Calculated properties

## α-alumina
HSE results
net moment per formula unit: 0.00 μB

## Fe₂Co₅Cu₃ in P3m1
GGA-PBEsol results
remark: another spin order may be lower
net moment per formula unit: 12.11 μB

## WCoIr in Imma
r²SCAN results
remark: another spin order may be lower
net moment per formula unit: 1.58 μB

## Pd3Pt3BeSb2 in P-62m
DFT-LDA results
net moment per formula unit: 0.00 μB

## In₃CrMn₂O₉ in Cmcm
r²SCAN results
remark: another spin order may be lower
net moment per formula unit: 10.99 μB

## MgTaO₂N in P1̄
HSE results
net moment per formula unit: 0.00 μB

## CoCu₇ in Fm3̄m
MS1 results
remark: not the ground state
net moment per formula unit: 1.87 μB

## AlZr₃Si₂Se₃ in Pmm2
r²SCAN results
net moment per formula unit: 0.00 μB

## L10 NiPd in P4/mmm
r²SCAN results
net moment per formula unit: 1.21 μB

## Be6BN4 in P3m1
r²SCAN results
net moment per formula unit: 0.00 μB

## GeSb6Te2 in P-3m1
r2SCAN+D4 results
net moment per formula unit: 0.00 μB

## Ti₃TeI₄Br₃ in P3m1
r2SCAN+U+rVV10 results
net moment per formula unit: 0.00 μB